Calculated properties

According to DFT-r2SCAN, AgLi$_{3}$Ba$_{4}$Sb$_{4}$ [No. 44] has a min. optical phonon freq. at Γ (imag. as negative) of 59.24 1/cm.
At the DFT-PBEsol level, IrSrKH$_{6}$ [No. 216] shows a min. optical phonon freq. at Γ (imag. as negative) of 111.7 1/cm, a direction-averaged optical dielectric constant of 3.644, a static refractive index n(0) averaged over directions of 1.909 and an optical birefringence (extraordinary minus ordinary) of 0.000.
According to PET-OMat-S (machine-learned potential), CuCoRuTa [No. 216] has a min. optical phonon freq. at Γ (imag. as negative) of 150.2 1/cm.
According to PBEsol+D3(BJ)+U, strontium zinc oxide [No. 166] has a min. optical phonon freq. at Γ (imag. as negative) of 115.6 1/cm.
At the SevenNet-l3i5 (machine-learned potential) level, InLaF$_{6}$ [No. 225] shows a min. optical phonon freq. at Γ (imag. as negative) of -42.26 1/cm.
According to DFT-PBEsol, BeCdHgTe3 [Cm] has a min. optical phonon freq. at Γ (imag. as negative) of 29.42 1/cm.
According to PET-OMat-S (machine-learned potential), HfTi2Li3 [P4/mmm] has a min. optical phonon freq. at Γ (imag. as negative) of 86.40 1/cm.
According to DFT-PBEsol, BaFe2Si2N [I4/mmm] has a min. optical phonon freq. at Γ (imag. as negative) of 126.0 1/cm.
At the PBEsol+D3(BJ)-ATM level, CdBeO$_{2}$ [No. 122] (at a pressure of 3 GPa) shows a min. optical phonon freq. at Γ (imag. as negative) of 118.6 1/cm, a direction-averaged optical dielectric constant of 4.736, a static refractive index n(0) averaged over directions of 2.176 and an optical birefringence (extraordinary minus ordinary) of -0.013.
At the PET-OMat-S (machine-learned potential) level, Ni$_{2}$Mo$_{3}$Nb$_{4}$ [No. 164] shows a min. optical phonon freq. at Γ (imag. as negative) of 89.33 1/cm.
At the DFT-PBEsol level, V$_{2}$YLaO$_{8}$ [No. 82] (-3% biaxial strain in (100), no Poisson relaxation) shows a min. optical phonon freq. at Γ (imag. as negative) of 104.0 1/cm, a direction-averaged optical dielectric constant of 5.218 and a static refractive index n(0) averaged over directions of 2.284.
At the MACE-MPA-0 (machine-learned potential) level, AlPt$_{12}$Si$_{3}$ [No. 123] shows a min. optical phonon freq. at Γ (imag. as negative) of -90.14 1/cm.
According to SevenNet-l3i5 (machine-learned potential), orthorhombic gadolinium scandate has a min. optical phonon freq. at Γ (imag. as negative) of 70.86 1/cm.
According to DFT (LDA), Ga$_{2}$In$_{2}$P$_{3}$As [No. 115] has a min. optical phonon freq. at Γ (imag. as negative) of 48.13 1/cm.
According to DFT-PBEsol, MoTaNb2W4 [C2/m] has a min. optical phonon freq. at Γ (imag. as negative) of 143.8 1/cm, an electron-phonon coupling strength λ of 0.226 and a 300 K electron mean free path of 19.21 nm.
According to PET-OMat-S (machine-learned potential), CrNbTi$_{2}$C$_{3}$ [No. 8] has a min. optical phonon freq. at Γ (imag. as negative) of 201.3 1/cm.
According to r2SCAN+rVV10, MoZrSe$_{3}$Te [No. 156] (at a pressure of 1 GPa) has a min. optical phonon freq. at Γ (imag. as negative) of 22.50 1/cm.
At the r2SCAN+rVV10 level, GeCrTe$_{3}$ [No. 148] shows a min. optical phonon freq. at Γ (imag. as negative) of 69.42 1/cm.
According to DFT-r2SCAN, Cs2LiInF6 [P-3m1] (+1.5% shear strain between [11-20] and [0001]) has a min. optical phonon freq. at Γ (imag. as negative) of 44.16 1/cm.
According to DFT-r2SCAN, InScS$_{2}$ [No. 194] (biaxial ε$_{∥}$ = -1.5%, (0001) plane) has a min. optical phonon freq. at Γ (imag. as negative) of 30.46 1/cm.
At the DFT-r2SCAN level, SnRu$_{2}$MnSc$_{2}$ [No. 164] shows a min. optical phonon freq. at Γ (imag. as negative) of 111.0 1/cm.
At the PET-MAD-S 1.6+D3(BJ) (machine-learned potential) level, arsenic trifluoride [No. 33] (at a pressure of 4.5 GPa) shows a min. optical phonon freq. at Γ (imag. as negative) of 20.28 1/cm.
According to DFT-r2SCAN, GaAlAu$_{2}$S$_{4}$ [No. 82] has a min. optical phonon freq. at Γ (imag. as negative) of -47.48 1/cm.
According to DFT (LDA), Sn$_{7}$C [No. 215] has a min. optical phonon freq. at Γ (imag. as negative) of 47.12 1/cm.